DFT results

Crystal	Space group	Theory	Result
C4H18Cl2CuN10O2	P-1, #2	r2SCAN+rVV10	volume of the conventional unit cell (74 atoms) 669.0 Å³
Au2PbY2	P42/mnm, #136	DFT-r2SCAN	unit cell volume 478.2 Å³; number of atoms in the cell 20
AuCa2Pt	P4/mmm, #123	TM	volume of the conventional unit cell 87.51 Å³; number of atoms in the cell 4
CuKN2Nb	P-4m2, #115	PET-OMat-S (machine-learned potential)	volume of the unit cell 87.62 Å³; number of formula units Z 1
Ga2InSe4	P-42m, #111	PET-OMat-S (machine-learned potential)	conventional cell volume (Z = 1) 205.4 Å³; volume per atom 29.35 Å³
S2SeSn3	C2/c, #15	PET-OMAD-S (machine-learned potential)	conventional cell volume (Z = 4) 587.9 Å³; volume per atom 24.50 Å³
C3GePb2SiSn	Pmm2, #25	DFT-r2SCAN	volume of the conventional unit cell 146.2 Å³; number of atoms in the cell 8
O6Si2Zr	C222, #21	DFT-PBE	unit cell volume 314.6 Å³; number of formula units Z 2; volume per atom 17.48 Å³
Ba2CuPdSn6	Amm2, #38	DFT-HSE06	volume of the conventional unit cell (20 atoms) 541.7 Å³
B2C4CsN	Amm2, #38	r2SCAN+rVV10	volume of the conventional unit cell 931.8 Å³; number of atoms in the cell 64
C4Si2TaW	P3m1, #156	DFT-HSE06	volume of the conventional unit cell 93.90 Å³; number of formula units Z 1
Mn(O2)(OH)2·2H2O	P21/c, #14	r2SCAN+U+rVV10	unit cell volume 201.5 Å³; number of atoms in the cell 26